When La incorporated on the Sr sublattice in triclinic SrSc2Se4O12 (space group #2) is calculated with r²SCAN with HSE06 band edges, the emission width at 300 K (hole capture at charge -1) is 0.70 eV.
We ran r²SCAN+rVV10 with HSE06 band edges on a Li interstitial in hexagonal actinium chloride (AcCl3) (space group #176) (remark: further charges may be stable) and found that its emission width at 300 K (hole capture at charge 0) is 0.55 eV.